DFT results

Y2Br5 [P21/m] was studied in r2SCAN+rVV10, where its m_dh* equals 8.9 m_0, its N_v at 300 K equals 6.6e+20 cm⁻³ and its E(VB) − E(VB−1) in the spin channel of the valence-band maximum equals 0.00 eV.
monoclinic C6H5Ag2BrO5S [No. 14] was studied in r2SCAN+rVV10, where its m_dh* equals 4.1 m_0, its N_v at 300 K equals 2.1e+20 cm⁻³ and its energy separation ΔE to the next valence band equals 0.00 eV.